First-principles data

- Sc3NiCu2 [P4/mmm]: PET-OMat-S (machine-learned potential) minimum optical phonon frequency ω_min at the Γ point (imaginary modes negative) 90.37 cm-1